Calculated properties

Task: estimate the r2SCAN result for MgTiAu2 in Pmmm.
Answer: distance between the nearest magnesium and gold atoms 2.80 Å, first-neighbor distance r(Ti–Ti) 2.81 Å and distance between the nearest titanium and gold atoms 2.82 Å

Task: estimate the r2SCAN result for PtPdV6Si4 in Pm (uniaxially strained by -3% along [010]).
Answer: average DOS within approximately ±0.4 eV of the Fermi level 0.701 states/eV per atom, strain energy E_s 4.265 meV atom⁻¹ and tension-positive uniaxial stress -2.688 GPa

Q: What does r2SCAN+SOC give for n-type conduction in InAsSe3 in Cmc21 (remark: The undoped crystal's own electrons and holes change the coefficient by 10 μV/K or more up to 10¹⁸ per cm³ at 900 K, and the second set's often at heavier doping and lower temperature too. Those values hang on the gap, and on giving electrons and holes the same relaxation time. r2SCAN usually makes a gap too narrow. HSE06 gives these bands a gap of 1.12 eV)?
A: The peak thermoelectric power factor per relaxation time at 300 K for a thermopower magnitude of 100 μV/K or more is 7.8 ×10¹⁰ W/(m K² s) and the peak thermoelectric power factor per relaxation time at 600 K for a thermopower magnitude of 100 μV/K or more is 37 ×10¹⁰ W/(m K² s).

Task: estimate the r2SCAN+rVV10 shifted to the HSE06 gap result for PaSeCl2 in P21/m.
Answer: calculated E_onset − E_g 0.05 eV, direct absorption edge (α = 10 μm⁻¹) 4.59 eV, direct-transition absorption coefficient α(589 nm) 0.00 per μm and ideal solar cell efficiency for a 0.5 μm thick absorber with direct absorption only 8.4 %

Task: estimate the r2SCAN+rVV10 result for Li4Eu3Bi4 in Immm.
Answer: net magnetization 0.85 T and P(E_F) 79 %

Q: What does HSE06 give for Sr8ZnAg in Cmmm?
A: The K_0 is 15 GPa.

Q: What does LDA give for RhNi2Al3 in P4/mmm?
A: The mean atomic volume is 12.0 Å³ per atom.

Task: estimate the r2SCAN+rVV10 result for YCo2Ni2Sn in Cmmm.
Answer: average DOS within approximately ±0.4 eV of the Fermi level 0.776 states/eV per atom, spin polarisation near the Fermi level -32.27 %, maximum spin magnetic moment on a single atom 1.806 Bohr magnetons and ΔH_mix relative to YNi4Sn (Cmmm) and YCo4Sn (Cmmm) 61.62 meV atom⁻¹

Task: estimate the r2SCAN result for VMnFeSi (111) in F-43m (outermost layer Mn, subsurface Si).
Answer: work function Φ 3.60 eV

Task: estimate the r2SCAN+rVV10 result for a LiPd(0001)/Bi2Se3(0001) stack (remark: this method failed a lab check: work of separation).
Answer: work of interfacial separation 1.32 J m⁻²

Q: What does r2SCAN+rVV10 give for C4H8Br2O2Zn in P21/c?
A: The calculated direct band gap is 5.00 eV.

Q: What does r2SCAN with HSE06 band edges give for the point defect K_Sr in K2SrP4O12 in I-4 (remark: further charges may be stable)?
A: The zero-phonon line (ZPL) for electron capture at q = 0 is 5.61 eV, the Franck–Condon relaxation energy on electron trapping by the 0 charge state is 1.52 eV, the average phonon energy ⟨ħω⟩ for electron trapping at a defect of charge 0 is 84 meV, the lower bound on the Huang–Rhys factor S for electron capture in charge state 0 is 18.1, the classical activation energy for non-radiative electron capture by a centre of charge 0 is 2.75 eV and the emission peak energy for radiative electron capture in charge state 0 is 4.09 eV.

Task: estimate the r2SCAN+rVV10 result for a TaNi2(001)/CrO2(100) stack.
Answer: work of interfacial separation 2.83 J m⁻², minimum atom–atom distance between film and substrate 1.86 Å and Φ(TaNi2) − Φ(CrO2) -1.27 eV

Q: What does r2SCAN give for SrZrIr2Al in I-4m2?
A: The interband ε_2 at 0.5 eV is 58, the interband ε_2 at 0.75 eV is 27, the interband ε_2 at 1 eV is 24, the interband ε_2 at 1.25 eV is 21, the interband ε_2 at 1.5 eV is 16 and the interband ε_2 at 2 eV is 21.

Task: estimate the r2SCAN+U result for Sr2MnMoO6 (100) in I4/m (outermost layer half a layer of O, subsurface half a layer of O and Sr2MnMoO2).
Answer: mean of the two principal surface stresses (tension positive) 0.5 N/m

Task: estimate the r2SCAN+rVV10 result for Cs3CePu2S6 in C2/m.
Answer: largest sphere-integrated spin magnetisation 4.75 Bohr magnetons